Computed values

1. GaO (gallium(II) oxide) (Pbca), N on the O site (NO): the study of a defect (r²SCAN, against HSE06's band edges, with one trapped carrier's self-interaction removed) defect formation energy E$_{f}$ (E$_{F}$ at midgap, most favorable chemical potentials) 1.40 eV